According to r2SCAN+rVV10, monoclinic K2SrPaS4 in P2/m, monoclinic has an atomic volume of 27.9 Å³ per atom.
At the r2SCAN + spin-orbit coupling level, electrons in CaAlH5 in P21/c shows a Seebeck coefficient α for a doping density of 1e+18/cm³ at 600 K of -552 μV K⁻¹, a Seebeck coefficient α for a doping density of 1e+19/cm³ at 600 K of -355 μV K⁻¹ and a Seebeck coefficient α for a doping density of 1e+20/cm³ at 600 K of -171 μV K⁻¹.
At the DFT-LDA level, MgCd2S3 in I-4m2 (+0.5% uniaxial strain along [001]) shows an atomic volume of 23.1 Å³ per atom.
At the r2SCAN + spin-orbit coupling level, hole-type charge carriers in tetragonal C12A7 (Ca12Al14O33) in I-4, tetragonal (remark: The holes are so heavy that they may hop rather than move in bands, which the calculation assumes) shows a maximum power factor divided by relaxation time at 300 K of 0.078 ×10¹⁰ W/(m K² s), a maximum power factor divided by relaxation time at 600 K of 0.041 ×10¹⁰ W/(m K² s) and a maximum power factor divided by relaxation time at 900 K of 0.028 ×10¹⁰ W/(m K² s).